When Sc2OS2 (C2/m) is calculated with diffusion Monte Carlo on cohesion (with LDA's fixed nodes, against r2SCAN), the DMC correction to the cohesive energy is -0.16 eV atom⁻¹.
We ran DFT-r2SCAN on a (111)-oriented surface of yttrium scandium oxide Y3ScO6 (Ibca) and found that its surface electron affinity Eea calculated with a semilocal XC functional is 1.54 eV and its semilocal ionisation potential IP = E_vac − EV is 6.26 eV.
When the calcium lanthanum sulfide Ca2LaS3 (Immm) is calculated with DFT-r2SCAN, the reflectance at 450 nm is 9 %, the reflectance at 550 nm is 7 %, the reflectance at 633 nm is 11 % and the reflectance at 650 nm is 11 %.
We ran DFT-HSE06 on the manganese iridium bromide Mn2IrBr8 (C2/m) and found that its calculated minimum vertical gap between the valence and conduction bands is 0.45 eV.
We ran DFT-r2SCAN on the (001) surface of Ca3Al2TiO8 (P21) (ending in 2 O over Ti, from the bulk band edges) and found that its surface electron affinity (EA) is 3.07 eV.
We ran DFT-r2SCAN on V2Pd4Pt3 intermetallic (C2/m) and found that its d ln M/d ln V is 4.52 and its K is 207 GPa.
We ran DFT-r2SCAN on HfZrFe2 intermetallic (Fm-3m) and found that its second-order elastic constant C11 is 279 GPa, its second-order elastic constant C12 is 69.7 GPa and its second-order elastic constant C44 is 54.2 GPa.
We ran DFT-HSE06 on Cu_i in amorphous In2O3 (remark: this method missed its lab check; a learned potential made the glass) and found that its spread (1σ) across sites of the vertical defect level above Ev for charge +3 to +2 is 0.10 eV and its spread (1σ) across sites of the vertical defect level above Ev for charge +1 to +2 is 0.48 eV.